Tb(SO4)(OH) [P21/c] was studied in r2SCAN shifted to the HSE06 gap (remark: 4f levels left out), where its onset of direct absorption at 1 per μm equals 7.75 eV, its calculated onset above band gap equals 0.18 eV, its onset of direct absorption at 10 per μm equals 7.99 eV, its direct absorption at 589 nm equals 0.00 per μm and its efficiency of an ideal solar cell 0.5 μm thick by direct absorption equals 0.0 %.

Within r2SCAN+U+rVV10 shifted to the HSE06 gap, trigonal CsYMnBr6 [P312] is found to have an onset of direct absorption at 1 per μm of 4.95 eV, a calculated onset above band gap of 0.14 eV, an onset of direct absorption at 10 per μm of 5.65 eV, a direct absorption at 589 nm of 0.00 per μm and an efficiency of an ideal solar cell 0.5 μm thick by direct absorption of 0.0 %.

monoclinic C5H12GaN [P2_1/c] was studied in r2SCAN+rVV10 shifted to the HSE06 gap, where its onset of direct absorption at 1 per μm equals 6.33 eV, its calculated onset above band gap equals 0.30 eV, its onset of direct absorption at 10 per μm equals 6.83 eV, its direct absorption at 589 nm equals 0.00 per μm and its efficiency of an ideal solar cell 0.5 μm thick by direct absorption equals 0.0 %.

orthorhombic Na2LiVO4 [Pmn2_1] was studied in r2SCAN shifted to the HSE06 gap, where its onset of direct absorption at 1 per μm equals 5.73 eV, its calculated onset above band gap equals 0.07 eV, its onset of direct absorption at 10 per μm equals 5.78 eV, its direct absorption at 589 nm equals 0.00 per μm and its efficiency of an ideal solar cell 0.5 μm thick by direct absorption equals 0.0 %.

orthorhombic Y2(CN2)NI [Cmmm] was studied in r2SCAN shifted to the HSE06 gap, where its onset of direct absorption at 1 per μm equals 3.43 eV, its calculated onset above band gap equals 0.67 eV, its onset of direct absorption at 10 per μm equals 4.65 eV, its direct absorption at 589 nm equals 0.00 per μm and its efficiency of an ideal solar cell 0.5 μm thick by direct absorption equals 1.2 %.

trigonal CsLiReBr6 [P-31c] was studied in r2SCAN+rVV10 shifted to the HSE06 gap, where its onset of direct absorption at 1 per μm equals 2.97 eV, its calculated onset above band gap equals 0.10 eV, its direct absorption at 589 nm equals 0.00 per μm and its efficiency of an ideal solar cell 0.5 μm thick by direct absorption equals 3.9 %.

Within r2SCAN+rVV10 shifted to the HSE06 gap, triclinic TlAgSn2Cl6 [P1] is found to have an onset of direct absorption at 1 per μm of 3.47 eV, a calculated onset above band gap of 0.04 eV, an onset of direct absorption at 10 per μm of 4.06 eV, a direct absorption at 589 nm of 0.00 per μm and an efficiency of an ideal solar cell 0.5 μm thick by direct absorption of 1.3 %.

Within r2SCAN shifted to the HSE06 gap, rhombohedral PbHgF6 [R-3] is found to have an onset of direct absorption at 1 per μm of 3.68 eV, a calculated onset above band gap of 0.60 eV, an onset of direct absorption at 10 per μm of 4.66 eV, a direct absorption at 589 nm of 0.00 per μm and an efficiency of an ideal solar cell 0.5 μm thick by direct absorption of 1.1 %.

RbSmMo2O8 [Pbcn] was studied in r2SCAN shifted to the HSE06 gap (remark: 4f levels left out), where its onset of direct absorption at 1 per μm equals 5.37 eV, its calculated onset above band gap equals 0.26 eV, its onset of direct absorption at 10 per μm equals 5.54 eV, its direct absorption at 589 nm equals 0.00 per μm and its efficiency of an ideal solar cell 0.5 μm thick by direct absorption equals 0.0 %.

Within r2SCAN shifted to the HSE06 gap, K2BeSi4O10 [P21/c] is found to have an onset of direct absorption at 1 per μm of 7.03 eV, a calculated onset above band gap of 0.45 eV, an onset of direct absorption at 10 per μm of 8.62 eV, a direct absorption at 589 nm of 0.00 per μm and an efficiency of an ideal solar cell 0.5 μm thick by direct absorption of 0.0 %.

monoclinic RbLuBeF6 [P2_1/m] was studied in r2SCAN shifted to the HSE06 gap, where its onset of direct absorption at 1 per μm equals 10.22 eV, its calculated onset above band gap equals 0.42 eV, its onset of direct absorption at 10 per μm equals 10.90 eV, its direct absorption at 589 nm equals 0.00 per μm and its efficiency of an ideal solar cell 0.5 μm thick by direct absorption equals 0.0 %.

Within r2SCAN+rVV10 shifted to the HSE06 gap, triclinic C14H13N3O4S [P-1] is found to have an onset of direct absorption at 1 per μm of 2.89 eV, a calculated onset above band gap of 0.09 eV, an onset of direct absorption at 10 per μm of 3.04 eV, a direct absorption at 589 nm of 0.00 per μm and an efficiency of an ideal solar cell 0.5 μm thick by direct absorption of 4.8 %.